DFT results

| Formula | Functional | Unit cell volume [Å³] | Number of formula units Z | Volume per atom [Å³] |
|---|---|---|---|---|
| B20 PdGa | DFT (PBEsol) | 116.3 | 4 | 14.54 |